Calculated properties

crystal; symmetry; functional; result
AmCuOTe; P4/nmm; r²SCAN; "ρλ product along the least favorable axis 171 ×10⁻¹⁶ Ω m²; current spin polarization 31 %"
Pd₂LaO₄; I4₁/a; r²SCAN; "ρλ product along the least favorable axis 146 ×10⁻¹⁶ Ω m²; current spin polarization 9 %"
AlSr₃Si₃; C2/m; r²SCAN; ρλ product along the least favorable axis 106 ×10⁻¹⁶ Ω m²
BaRhPdSb2; P4/nmm; r²SCAN; ρλ product along the least favorable axis 33.7 ×10⁻¹⁶ Ω m²
BiSc₂S; R3̄m; r²SCAN; ρλ product along the least favorable axis 41.8 ×10⁻¹⁶ Ω m²
ZnPtNi₂; I4/mmm; r²SCAN; "ρλ product along the least favorable axis 9.97 ×10⁻¹⁶ Ω m²; current spin polarization 64 %"
Ni₃BaSi₂; P6₃/mmc; r²SCAN; ρλ product along the least favorable axis 74.9 ×10⁻¹⁶ Ω m²
Nd2MgCu2; P4/mbm; r²SCAN; ρλ product along the least favorable axis 16.6 ×10⁻¹⁶ Ω m²
PtRhNb; Cmcm; r²SCAN; ρλ product along the least favorable axis 16.6 ×10⁻¹⁶ Ω m²
Hf₃SiC; Cmcm; r²SCAN; ρλ product along the least favorable axis 23.1 ×10⁻¹⁶ Ω m²
Al₆Rh₅; Immm; r²SCAN; ρλ product along the least favorable axis 30.3 ×10⁻¹⁶ Ω m²
InTaS2; P63/mmc; r2SCAN+rVV10; ρλ product along the least favorable axis 37.1 ×10⁻¹⁶ Ω m²
Mo₃Hf₃As₂P; P6̄2m; r²SCAN; ρλ product along the least favorable axis 47.3 ×10⁻¹⁶ Ω m²
ZrMnPd6; P4/mmm; r²SCAN; ρλ product along the least favorable axis 20.5 ×10⁻¹⁶ Ω m²
InSr₂N; P2₁/m; r2SCAN+rVV10; ρλ product along the least favorable axis 825 ×10⁻¹⁶ Ω m²
V2Ni9Al; P4/mmm; r²SCAN; ρλ product along the least favorable axis 46.2 ×10⁻¹⁶ Ω m²